Simulation summary

orthorhombic SiTe₃ (space group #33)
functional: r2SCAN
volume of the unit cell: 599.8 Å³
number of formula units Z: 4
volume per atom: 37.49 Å³

orthorhombic LaGaSe₂ (space group #31)
functional: PET-OMat-S (machine-learned potential)
volume of the unit cell (8 atoms): 202.2 Å³

orthorhombic ZnAlNO (space group #29)
functional: PBEsol
volume of the unit cell: 176.3 Å³
number of atoms in the cell: 16
volume per atom: 11.02 Å³

Fe5O7 (space group Cm)
functional: r2SCAN+U
volume of the unit cell (Z = 2): 234.7 Å³

monoclinic Au₂Al (space group #15)
functional: PBEsol
volume of the unit cell (12 atoms): 198.5 Å³

InAlO3 (space group C2/m)
functional: PBE
volume of the unit cell (20 atoms): 225.4 Å³
volume per atom: 11.27 Å³

orthorhombic Ca₃Mn₂O₇ (space group #36)
functional: HSE06
volume of the unit cell (48 atoms): 526.6 Å³

hexagonal Y₂Mo₃Al (space group #194)
functional: PBE
volume of the unit cell (Z = 2): 237.5 Å³

Ga5AlN6 (space group P3m1)
functional: GFN1-xTB (tight binding)
volume of the unit cell: 153.8 Å³
number of atoms in the cell: 12
volume per atom: 12.82 Å³

monoclinic Ca₂PdAuAl₂Ge₂ (space group #6)
functional: r2SCAN
volume of the unit cell: 169.8 Å³
number of formula units Z: 1

Rb3Ta2AsS11 (space group Cc)
functional: revPBE+D3
volume of the unit cell (Z = 4): 1716 Å³
volume per atom: 25.23 Å³

tetragonal Zn₂SnS₄ (space group #111)
functional: r2SCAN
volume of the unit cell (7 atoms): 155.4 Å³
volume per atom: 22.21 Å³

rhombohedral SrSnO₃ (space group #167)
functional: MACE-MPA-0+D3(BJ) (machine-learned potential)
volume of the unit cell (hexagonal axes): 404.4 Å³
number of formula units Z: 6

orthorhombic Cs₂SrI₄ (space group #55)
functional: r2SCAN
volume of the unit cell (14 atoms): 749.1 Å³
volume per atom: 53.51 Å³

cubic CoScTe (space group #216)
functional: r2SCAN
volume of the unit cell: 218.0 Å³
number of formula units Z: 4

monoclinic BaPbCl₄ (space group #11)
functional: r2SCAN+rVV10
volume of the unit cell: 327.5 Å³
number of formula units Z: 2
volume per atom: 27.29 Å³

Pb2ZnF6 (space group P21/c)
functional: r2SCAN
volume of the unit cell: 250.7 Å³
number of atoms in the cell: 18

monoclinic AuAsS₂ (space group #8)
functional: r2SCAN+D3(BJ)
volume of the unit cell (8 atoms): 180.8 Å³
volume per atom: 22.59 Å³

MoAlB MAB phase (space group #63)
functional: r2SCAN
volume of the unit cell (Z = 4): 138.6 Å³

rhombohedral Fe₂CoMn₃Ni₂ (space group #160)
functional: PET-OMat-S (machine-learned potential)
volume of the unit cell (hexagonal axes, 24 atoms): 258.3 Å³
volume per atom: 10.76 Å³

orthorhombic Gd₃Ni₂Au (space group #62)
functional: PBE+U
volume of the unit cell: 533.5 Å³
number of formula units Z: 4

tetragonal Na₂ZnSiS₄ (space group #82)
functional: r2SCAN
volume of the unit cell (16 atoms): 352.4 Å³

CeCo2Ni2Si (space group Cccm)
functional: r2SCAN
volume of the unit cell (24 atoms): 325.9 Å³

MgCdSe2 (space group P3m1)
functional: PET-OMAD-S (machine-learned potential)
volume of the unit cell: 217.4 Å³
number of formula units Z: 2

monoclinic LiSbSe₂ (space group #8)
functional: MACE-MPA-0+D3(BJ) (machine-learned potential)
volume of the unit cell: 181.9 Å³
number of atoms in the cell: 8

Cu2TaS4 (space group I-42m)
functional: r2SCAN+rVV10
volume of the unit cell (Z = 2): 298.8 Å³

tetragonal Ru₄ZnSi₃ (space group #115)
functional: r2SCAN
volume of the unit cell: 100.2 Å³
number of atoms in the cell: 8

tetragonal NaSc₅Ir₄Ag₂ (space group #139)
functional: r2SCAN
volume of the unit cell (48 atoms): 880.3 Å³

Ni5FeTe4 (space group Pc)
functional: r2SCAN
volume of the unit cell (20 atoms): 371.6 Å³
volume per atom: 18.58 Å³

niggliite (PtSn)
functional: vdW-DF-cx
volume of the unit cell: 80.56 Å³
number of formula units Z: 2

pyrochroite H₂MnO₂ (space group #164)
functional: rev-vdW-DF2
remark: not the ground state
volume of the unit cell (5 atoms): 44.18 Å³

InAs
functional: PBEsol
volume of the unit cell: 225.8 Å³
number of formula units Z: 4
volume per atom: 28.22 Å³